[rVV10] CaYIr4 (#216): unit cell volume = 448.3 Å³, number of atoms in the cell = 24
[r2SCAN] MnNiGaGe2 (#129): unit cell volume = 150.9 Å³, number of formula units Z = 2
[HSE06] ordered Sc1.5In0.5N (#194): unit cell volume (12 atoms) = 180.7 Å³
[r2SCAN] Pr2Pt4Al3 (#64): unit cell volume = 676.1 Å³, number of atoms in the cell = 36
[r2SCAN] RbBiBe2F8 (#155): unit cell volume (hexagonal axes) = 533.9 Å³, number of formula units Z = 3
[r2SCAN] PbCaSn2O6 (#123): unit cell volume (Z = 1) = 133.0 Å³, volume per atom = 13.30 Å³
[r2SCAN] BiPd2O4 (P-1): unit cell volume = 180.7 Å³, number of formula units Z = 2, volume per atom = 12.91 Å³
[r2SCAN] Eu7Cl2F12 (#174): unit cell volume (21 atoms) = 336.0 Å³
[PBEsol] FeRu4In5 (#123): unit cell volume = 160.7 Å³, number of atoms in the cell = 10
[r2SCAN+rVV10] Ga3Mo(NO2)4(NO3)16 (P1): unit cell volume (80 atoms) = 981.6 Å³
[r2SCAN] MgAgP (#216): unit cell volume = 227.4 Å³, number of formula units Z = 4, volume per atom = 18.95 Å³
[PET-OMat-S (machine-learned potential)] HfTiAg4Al2 (#187): unit cell volume = 144.6 Å³, number of formula units Z = 1, volume per atom = 18.07 Å³
[r2SCAN] NbCo (#221): unit cell volume (Z = 1) = 29.26 Å³
[r2SCAN+D3(BJ)] Be2F3I (#8): unit cell volume = 228.6 Å³, number of formula units Z = 2
[r2SCAN] SmY2Pd2 (#148): unit cell volume (hexagonal axes, 45 atoms) = 1117 Å³
[r2SCAN] La3Zn2Ge (#65): unit cell volume = 319.2 Å³, number of formula units Z = 2
[r2SCAN] Ti2Sn3O10 (#35): unit cell volume (Z = 4) = 685.8 Å³
[PET-MAD-S 1.6 (machine-learned potential)] La2Os4GaCu3C2 (I4mm): unit cell volume (24 atoms) = 374.2 Å³
[HSE06] ordered Cd0.5Mg0.5S (#122): unit cell volume (16 atoms) = 384.2 Å³
[TM] L12 TaRh3: unit cell volume (Z = 1) = 57.70 Å³
[PBEsol] Na2ZrO3 (#15): unit cell volume (Z = 4) = 357.6 Å³, volume per atom = 14.90 Å³
[MACE-MPA-0 (machine-learned potential)] nickeline (NiAs) (P63/mmc): unit cell volume = 58.47 Å³, number of atoms in the cell = 4
[PBEsol] Mg4Zn4TeSe7 (Pm): unit cell volume = 399.5 Å³, number of atoms in the cell = 16
[PBE+D3(BJ)] MoVS2Se2 (#187): unit cell volume (Z = 1) = 107.6 Å³